DFT results

- Ir-Pd-Sn compound Ir3PdSn4 (P2/m, No. 10): DFT (r2SCAN) (remark: metallic, and in good metals electrons carry most of the heat) bulk over shear modulus 2.85, longitudinal sound speed 4.30 km/s, transverse sound speed 2.10 km/s, mean sound speed 2.36 km/s, Debye temperature 261 K, minimum lattice thermal conductivity 0.65 W/(m K)
- C8H14O4 (P1, No. 1): r2SCAN+rVV10 elastic constant (C45) 0.4 GPa, elastic constant (C46) 0.1 GPa, elastic constant (C56) 1.8 GPa
- ordered Hf0.5Zr0.5Cu3 (R-3, No. 148): DFT (r2SCAN) absorption of a small sphere in water (400 to 700 nm) 13 μm²/μm³, absorption of a small sphere in water (700 to 1350 nm) 5.3 μm²/μm³
- Ba2Pt6GeB (R-3m, No. 166): DFT (r2SCAN) reflectance (450 nm) 51 %, reflectance (550 nm) 53 %, reflectance (633 nm) 54 %, reflectance (650 nm) 54 %